Simulation summary

Within PBEsol, Ga2AlAs3 [I-4m2] is found to have a unit-cell volume (12 atoms) of 273.3 Å³.
Within r2SCAN, SnAl$_{11}$Mg$_{17}$ [Cm] is found to have a unit cell volume (58 atoms) of 1163 Å³ and a volume per atom of 20.06 Å³.
Within r2SCAN+rVV10, AgLaBaS$_3$ [Pnma] is found to have a cell volume V (Z = 4) of 622.8 Å³ and a volume per atom of 25.95 Å³.
AgCuBeGeSe$_4$ [I-4] was studied in r2SCAN, where its unit cell volume equals 347.2 Å³, its number of formula units Z equals 2 and its volume per atom equals 21.70 Å³.
FeBi2 [Pnnm] was studied in HSE06 (remark: doubtful: the cell isn't fully relaxed), where its unit-cell volume (Z = 2) equals 156.6 Å³.
BiSbTe$_3$ [P2/m] was studied in r2SCAN+rVV10, where its volume of the unit cell (Z = 2) equals 340.0 Å³.
TlSbSe$_2$ [P2$_1$/c] was studied in r2SCAN+rVV10, where its unit cell volume equals 484.5 Å³ and its number of formula units Z equals 4.
AlCsTe$_2$ [I4/mcm] was studied in PET-MAD-S 1.6 (machine-learned potential), where its unit cell volume equals 601.9 Å³ and its number of formula units Z equals 4.